TPSS predicts that zinc-blende CdS (space group F-43m) has a unit-cell volume (8 atoms) of 209.4 Å³.

GGA-PBEsol gives ordered Mg0.25Zn0.75O (space group Pm-3m) a unit-cell volume of 77.33 Å³, a number of atoms in the cell of 8 and a volume per atom of 9.666 Å³.

HISS predicts that In3BAs4 (space group Pmm2) has a unit-cell volume (Z = 1) of 189.3 Å³.

r2SCAN+U predicts that Ba8Cr7SbF40 (space group P1) has a unit-cell volume of 800.2 Å³ and a number of atoms in the cell of 56.

r²SCAN predicts that LuTi2O5Cl (space group Cm) has a unit-cell volume of 237.1 Å³, a number of formula units Z of 2 and a volume per atom of 13.17 Å³.

GGA-PBEsol predicts that ScSi2NbO8 (space group I-4m2) has a unit-cell volume (Z = 2) of 248.5 Å³.

PET-OMat-S (machine-learned potential) predicts that zinc-blende AlP (space group F-43m) has a unit-cell volume (Z = 4) of 167.1 Å³.

r²SCAN predicts that Fe2Ge (space group Pbcm) has a unit-cell volume of 144.8 Å³ and a number of atoms in the cell of 12.

HSE predicts that Ta3NbW2Zn2 (space group I4mm) has a unit-cell volume of 263.5 Å³ and a number of formula units Z of 2.

r2SCAN+rVV10 predicts that Cd4SeS3 (space group P-43m) has a unit-cell volume of 207.6 Å³ and a number of formula units Z of 1.

r2SCAN+rVV10 predicts that FrCuCm2S4 (space group Cmcm) has a unit-cell volume of 811.5 Å³ and a number of atoms in the cell of 32.

r²SCAN predicts that Sc2Zr3N6 (space group C2/m) has a unit-cell volume (22 atoms) of 281.6 Å³.

r²SCAN gives SiO2 (space group Pna21) (remark: doubtful: two programs disagree under PBEsol) a unit-cell volume of 176.5 Å³ and a number of formula units Z of 4.

r²SCAN predicts that LaInAs (space group I41md) has a unit-cell volume of 334.7 Å³ and a number of formula units Z of 4.

HSE12 predicts that NbCu3 (space group Pm-3m) has a unit-cell volume (4 atoms) of 55.91 Å³.

r²SCAN predicts that Zr2W3B3 (space group P21/m) has a unit-cell volume (64 atoms) of 839.7 Å³.

HSE predicts that WB2 (space group R-3m) has a unit-cell volume (hexagonal axes, Z = 3) of 85.05 Å³.

r²SCAN predicts that Ni2Ge (space group P-62m) has a unit-cell volume of 105.2 Å³ and a number of atoms in the cell of 9.

r2SCAN+rVV10 predicts that C7H8N4S (space group P21) has a unit-cell volume of 394.0 Å³, a number of formula units Z of 2 and a volume per atom of 9.850 Å³.

r²SCAN predicts that SnSiO4 (space group Pmma) has a unit-cell volume of 265.1 Å³ and a number of formula units Z of 2.

LDA gives HfO2 (space group P-3m1) a unit-cell volume (Z = 1) of 39.75 Å³.

MACE-MPA-0+D3(BJ) (machine-learned potential) gives Cd3S3O10 (space group P21) a unit-cell volume (Z = 2) of 436.9 Å³.

GGA-PBEsol predicts that Ge has a unit-cell volume (8 atoms) of 183.9 Å³.

r²SCAN predicts that Ce2RuZn4 (space group P4/nmm) has a unit-cell volume (Z = 2) of 263.5 Å³ and a volume per atom of 18.82 Å³.